DFT results

With HSE06+SOC, we obtain for HgCu2SiSeS3 (Cm) an undoped electrical conductivity over relaxation time along the best-conducting direction at 900 K of 0.0015 ×10¹⁸ per Ω m s, a σ/τ (no doping, second principal direction, T = 900 K) of 0.0014 ×10¹⁸ per Ω m s and an undoped electrical conductivity over relaxation time along the third principal axis at 900 K of 0.00096 ×10¹⁸ per Ω m s. Calculations on PtS2 (R-3m) with HSE06+SOC yield an undoped electrical conductivity over relaxation time along the a axis at 900 K of 0.00065 ×10¹⁸ per Ω m s and an intrinsic σ/τ along c at 900 K of 0.00044 ×10¹⁸ per Ω m s. With r2SCAN+SOC, we obtain for Ca2SrBa3Te6 (C2/m) an intrinsic electrical conductivity divided by the relaxation time at 900 K of 0.00034 ×10¹⁸ per Ω m s. Calculations on Bi2Ca2Sr2Se (I4/mmm) with r2SCAN+SOC (remark: The undoped crystal's own electrons and holes change the coefficient by 10 μV/K or more up to 10¹⁸ per cm³ at 900 K, and the second set's often at heavier doping and lower temperature too. Those values hang on the gap, and on giving electrons and holes the same relaxation time. r2SCAN usually makes a gap too narrow. HSE06 gives these bands a gap of 0.48 eV) yield an undoped electrical conductivity over relaxation time along the a axis at 300 K of 8.6e-06 ×10¹⁸ per Ω m s, an undoped electrical conductivity over relaxation time along the a axis at 600 K of 0.0082 ×10¹⁸ per Ω m s, an undoped electrical conductivity over relaxation time along the a axis at 900 K of 0.11 ×10¹⁸ per Ω m s, an intrinsic σ/τ along c at 600 K of 0.0094 ×10¹⁸ per Ω m s and an intrinsic σ/τ along c at 900 K of 0.11 ×10¹⁸ per Ω m s. With r2SCAN+SOC, we obtain for AlBa3P3 (Cmce) (remark: The undoped crystal's own electrons and holes change the coefficient by 10 μV/K or more up to 10¹⁸ per cm³ at 900 K, and the second set's often at heavier doping and lower temperature too. Those values hang on the gap, and on giving electrons and holes the same relaxation time. r2SCAN usually makes a gap too narrow. HSE06 gives these bands a gap of 1.31 eV) an undoped electrical conductivity over relaxation time along the a axis at 600 K of 0.00031 ×10¹⁸ per Ω m s, an undoped electrical conductivity over relaxation time along the a axis at 900 K of 0.011 ×10¹⁸ per Ω m s, a b-axis electrical conductivity per relaxation time σ/τ of the undoped material at 600 K of 0.00076 ×10¹⁸ per Ω m s, a b-axis electrical conductivity per relaxation time σ/τ of the undoped material at 900 K of 0.029 ×10¹⁸ per Ω m s, an intrinsic σ/τ along c at 600 K of 0.00091 ×10¹⁸ per Ω m s and an intrinsic σ/τ along c at 900 K of 0.034 ×10¹⁸ per Ω m s. Calculations on LaAs2P3 (P2_1/m) with HSE06+SOC yield an intrinsic electrical conductivity divided by the relaxation time at 300 K of 0.31 ×10¹⁸ per Ω m s, an intrinsic electrical conductivity divided by the relaxation time at 600 K of 2.1 ×10¹⁸ per Ω m s and an intrinsic electrical conductivity divided by the relaxation time at 900 K of 5.0 ×10¹⁸ per Ω m s. Calculations on Zn2Sr2As3 (C2/m) with r2SCAN+SOC (remark: The undoped crystal's own electrons and holes change the coefficient by 10 μV/K or more up to 10¹⁹ per cm³ at 600 K and up to 10¹⁹ at 900 K, and the second set's often at heavier doping and lower temperature too. Those values hang on the gap, and on giving electrons and holes the same relaxation time. r2SCAN usually makes a gap too narrow. HSE06 gives these bands a gap of 0.65 eV) yield an intrinsic electrical conductivity divided by the relaxation time at 300 K of 0.0040 ×10¹⁸ per Ω m s, an intrinsic electrical conductivity divided by the relaxation time at 600 K of 0.27 ×10¹⁸ per Ω m s and an intrinsic electrical conductivity divided by the relaxation time at 900 K of 1.2 ×10¹⁸ per Ω m s. With r2SCAN+SOC, we obtain for Mg3Yb4H14 (P-62m) (remark: The undoped crystal's own electrons and holes change the coefficient by 10 μV/K or more up to 10¹⁹ per cm³ at 300 K, up to 10²¹ at 600 K and up to 10²¹ at 900 K, and the second set's often at heavier doping and lower temperature too. Those values, of which some even have their sign reversed, hang on the gap, and on giving electrons and holes the same relaxation time. r2SCAN usually makes a gap too narrow. HSE06 gives these bands a gap of 1.83 eV; The holes are so heavy that they may hop rather than move in bands, which the calculation assumes) an intrinsic electrical conductivity divided by the relaxation time at 300 K of 0.017 ×10¹⁸ per Ω m s, an intrinsic electrical conductivity divided by the relaxation time at 600 K of 1.8 ×10¹⁸ per Ω m s and an intrinsic electrical conductivity divided by the relaxation time at 900 K of 8.4 ×10¹⁸ per Ω m s.